Within r2SCAN, Cu$_3$Pd$_2$ (space group C2/m, no. 12) is found to have a cell volume per atom of 12.9 A^3/atom.